Calculated properties

* Rb<sub>2</sub>Cu<sub>2</sub>TiS<sub>4</sub> in P4<sub>2</sub>/mcm, (101) facet, S-terminated, with S beneath, from the bulk band edges: DFT-r2SCAN surface ionisation energy 4.66 eV